First-principles data

A missing Bi atom in CaBi2HfO6 (R3) (site 3a at 0 0 0.71, in the growth that favours it most) was studied in r²SCAN with HSE06 band edges, where its E_f(q = +3, EF = E_VBM) equals 0.73 eV and its E_f(q = -3, EF = E_VBM) equals 6.62 eV.
Ta2PdSe4S2 (C2/m) was studied in r²SCAN+rVV10, where its N(EF) including spin-orbit coupling equals 0.16 per eV per atom.
Nd3CuSnS7 (P63) was studied in DFT-HSE06 (remark: 4f levels left out), where its calculated smallest direct gap equals 2.75 eV, its calculated band gap including spin-orbit coupling equals 2.73 eV and its calculated minimum vertical band gap in the presence of SOC equals 2.73 eV.
Within DFT-r2SCAN, Sr4Zn2AlSi5 (P-6m2) is found to have a unit-cell parameter a of 4.214 Å and a lattice constant c of 18.68 Å.
Sr6ZrO8 (Fm-3m) was studied in r²SCAN+rVV10, where its heat of formation equals -3.2 eV per atom.
ordered Mg0.5Cd0.5Te0.75Se0.25 (C2) was studied in r²SCAN + SOC, where its SO split-off energy equals 0.73 eV, its VB spin splitting equals 1 meV, its k-linear spin-splitting coefficient of the valence band equals 0.10 eV Å, its conduction-band spin splitting equals 0.00 meV and its spin-splitting strength α in the conduction band equals 0.09 eV Å.
In3Ga2N2As3 (Cm) was studied in MACE-MPA-0 (machine-learned potential), where its V/N equals 21 Å^3/atom.
Within DFT-PBEsol, Sr2Y2CuAgSeSTe4 (Cm) (2 + 2 superlattice) is found to have a hole eff. mass (directional harmonic avg.) of 0.295 m_0.
SnGeSi (C2/m) (-2.4% biaxial strain in the (100) plane, other dimensions held) was studied in DFT-PBEsol, where its electronic DOS in a window of about ±0.2 eV centered on the Fermi energy equals 0.049 states/eV per atom, its E_strained − E_unstrained equals 14.94 meV/atom and its average in-plane stress (tensile positive) equals -4.138 GPa.
Within an optimally tuned hybrid, calcite calcium carbonate (R-3c) is found to have a calculated energy band gap of 9.3 eV.
Within r²SCAN+rVV10 and r²SCAN, SrCaMgP2 (Cmc21) is found to have a Fröhlich coupling constant α for electrons of 0.954, an electron polaron binding energy Ep of 34 meV, a polaron effective mass m*p (electron) of 0.45 m_0, an αh of 1.14, a hole-polaron binding energy Eb of 42 meV and a hole-polaron mass m_pol of 0.70 m_0.
Hf(0001) on top of WS2(0001) was studied in r²SCAN+rVV10 (remark: this method failed a lab check: work of separation), where its ideal work of separation equals 2.22 J/m^2.
Sr3Ti2SnO9 (P-3m1) (-1.2% uniaxial strain along [11-20]) was studied in DFT-PBEsol, where its wavenumber of the lowest-lying optical phonon at the Brillouin zone centre (negative if imaginary) equals -40.81 cm-1, its average electronic part of the relative permittivity equals 5.330 and its long-wavelength index of refraction (isotropic average) equals 2.309.
Fe2CoPd9 (P4/mmm) was studied in r²SCAN + SOC, where its spin magnetization μ₀M equals 0.82 T.
GaAs(110)/AgAlO2(10-10) was studied in r²SCAN+rVV10 with HSE06 band edges, where its VBO (GaAs relative to AgAlO2) equals 1.96 eV and its CBO (GaAs relative to AgAlO2) equals 0.39 eV.
Within DFT-r2SCAN, Ca3Mg7Cu4 (C2/m) is found to have a PDOS(EF) of calcium 3d orbitals per eV per atom of Ca of 0.61 and a PDOS(EF) of copper 3d orbitals per eV per atom of Cu of 0.052.
Hg3Tl4O2 (C2/m) was studied in r²SCAN+rVV10, where its imaginary part of the dielectric constant due to interband transitions at 0.5 eV equals 17, its imaginary part of the dielectric constant due to interband transitions at 0.75 eV equals 9.4, its imaginary part of the dielectric constant due to interband transitions at 1 eV equals 9.5, its imaginary part of the dielectric constant due to interband transitions at 1.25 eV equals 11, its imaginary part of the dielectric constant due to interband transitions at 1.5 eV equals 16 and its imaginary part of the dielectric constant due to interband transitions at 2 eV equals 17.
Within r²SCAN with HSE06 band edges, a native Rh interstitial in RhSbS3 (Pnma) (in the growth that favours it most) (remark: further charges may be stable) is found to have an E_f(q = +3, EF = E_VBM) of 0.33 eV, an E_f(q = +2, EF = E_VBM) of 0.75 eV, an E_f(q = +1, EF = E_VBM) of 1.40 eV, an E_f(q = 0, EF = E_VBM) of 1.93 eV and an E_f(q = -1, EF = E_VBM) of 2.61 eV.
Within r²SCAN+rVV10, Ia-3d Y3Al5O12(110) on F-43m NbFeSb(110) is found to have a d_min (film–substrate) of 1.88 Å.
Within DFT-r2SCAN, non-crystalline Ge0.41S0.22Te0.2Se0.17 (remark: a learned potential made the glass) is found to have a static relative permittivity of 14.727.
Within DFT-r2SCAN, Nb14PtSn (Cmmm) is found to have a n(Sn 5p) per atom summed over filled states of 2.9 and a band center ε_5p − EF of occupied Sn states of -3.33 eV.
A neutral missing Cu atom in CuRh2O4 (I41/amd) (Cu-rich) was studied in DFT-r2SCAN, where its ΔEf without atomic relaxation equals 1.94 eV and its Δμ_tot equals 1 μ_B.
Within DFT-r2SCAN, CuGe12Si17P2 (P1) (no spin) is found to have a volumetric mass density of 3.69 g/cc, a cohesion energy of 4.26 eV per atom and a DOS at the Fermi level of 0.183 per eV per atom.
HfOsIrAl (F-43m) was studied in MGGAC, where its hole eff. mass (directional harmonic avg.) equals 0.172 m_0.
CdHg6Te7 (R3m) (on the lattice of MgHg6Te7) was studied in DFT-PBEsol (remark: without LO-TO splitting), where its highest-frequency Γ mode without LO–TO splitting equals 150 cm-1.
Within DFT-r2SCAN, Sc2Si (Pnma) is found to have a shortest Sc–Si distance of 2.71 Å.
Within r²SCAN+rVV10 with HSE06 band edges, Lu2WO6(100)/ZnGeP2(100) is found to have a VBO (Lu2WO6 relative to ZnGeP2) of -3.17 eV and a CBO (Lu2WO6 relative to ZnGeP2) of -0.29 eV.
hexagonal lanthanum oxide (+1.8% shear strain between [1-100] and [0001]) was studied in DFT-r2SCAN, where its wavenumber of the lowest-lying optical phonon at the Brillouin zone centre (negative if imaginary) equals 102.0 cm-1, its average κL at 300 K equals 3.935 W/(m K), its phonon thermal conductivity κph in the plane normal to c at 300 K equals 3.973 W/(m K), its κph ∥ c at 300 K equals 3.860 W/(m K) and its directionally averaged lattice thermal conductivity at 300 K without isotope scattering equals 3.936 W/(m K).
Within r²SCAN with hybrid band edges, an a-Al0.7Mg0.3O0.98N0.25/GaN stack (remark: a learned potential made the glass; this method failed a lab check: barrier for electrons) is found to have a CBO (Al0.7Mg0.3O0.98N0.25 relative to GaN) of 1.615 eV.
Holes in Na3In(PO4)2 (C2/m) was studied in r²SCAN + SOC, where its Seebeck coefficient (1e+18 cm⁻³ doping, 600 K) equals 709 uV/K, its Seebeck coefficient (1e+19 cm⁻³ doping, 600 K) equals 511 uV/K, its Seebeck coefficient (1e+20 cm⁻³ doping, 600 K) equals 316 uV/K and its Seebeck coefficient (1e+21 cm⁻³ doping, 600 K) equals 140 uV/K.
Within DFT-r2SCAN, La2YGa2 (P4/mbm) is found to have a heat of formation of -0.6 eV per atom.
Within DFT-r2SCAN, Y4CuC2S (P-6m2) is found to have a PDOS(EF) of yttrium 4d orbitals per eV per atom of Y of 0.43, a PDOS(EF) of copper 3d orbitals per eV per atom of Cu of 0.042, a PDOS(EF) of carbon 2p orbitals per eV per atom of C of 0.047 and a PDOS(EF) of sulfur 3p orbitals per eV per atom of S of 0.020.